Li2O6PdTe in R3, #146 was studied in r2SCAN, where its unit cell volume (hexagonal axes) equals 324.6 Å³ and its number of formula units Z equals 3.
Co2FeRuS5 in I-4 was studied in r²SCAN+rVV10, where its unit cell volume equals 2248 Å³ and its number of formula units Z equals 16.
Within r2SCAN, ordered Rb0.5K0.5Ba0.5Sr0.5Br3 in R3, #146 is found to have a unit cell volume (hexagonal axes) of 1256 Å³ and a number of atoms in the cell of 30.
Within PBEsol, CuCoS2 in R-3m is found to have a unit cell volume (hexagonal axes) of 186.4 Å³ and a number of formula units Z of 3.